Calculations on CuMg4Pd15 (P4/mmm, No. 123) with r²SCAN yield an E_f of -0.38 eV per atom.

With r²SCAN, we obtain for As4BCuGeSi (I-4, No. 82) an E_f of -0.03 eV per atom.

Calculations on NbRh2Zn (Fm-3m, No. 225) with MACE-MPA-0 (machine-learned potential) yield an E_f of -0.48 eV per atom.

With r²SCAN, we obtain for Ag2Ir2La5 (Cmce, No. 64) an E_f of -0.52 eV per atom.

Calculations on RbPuBrCl3 (C2/m) with r2SCAN+U yield an E_f of -2.30 eV per atom.

With LAK, we obtain for Pb2SSe2Sn (P-3m1, No. 164) an E_f of -0.58 eV per atom.

With PBEsol, we obtain for AsIn4P2Sb (P3m1, No. 156) an E_f of -0.12 eV per atom.

Calculations on MnIn2GaO6 (P1) with r2SCAN+U yield an E_f of -1.96 eV per atom.

Calculations on AuCuMgO2 (P21/c, No. 14) with r²SCAN yield an E_f of -1.43 eV per atom.

Calculations on N2NaTa (Fd-3m, No. 227) with r²SCAN yield an E_f of -1.05 eV per atom.

With AM05, we obtain for Al3Sc2Zn (R-3m, No. 166) an E_f of -0.47 eV per atom.

Calculations on Ga8Si (C2/m, No. 12) with r²SCAN yield an E_f of 0.04 eV per atom.

Calculations on AlCuMg3Y3Zn (P-6, No. 174) with r²SCAN yield an E_f of -0.30 eV per atom.

With r²SCAN, we obtain for Ag4In7Zn (P-3m1, No. 164) an E_f of 0.02 eV per atom.

Calculations on ilmenite-type LiTaO3 (R-3) with r²SCAN yield an E_f of -2.89 eV per atom. In experiments on LiTaO3 (hexagonal, R3c), the formation enthalpy is -1419.2 kJ/mol (298 K).

Calculations on ScYZn17 (R3m, No. 160) with r²SCAN yield an E_f of -0.25 eV per atom.